Q: What does DFT-LDA give for Co6PtPd (space group P4/mmm)?
A: The net magnetic moment is 10.54 μB per formula unit.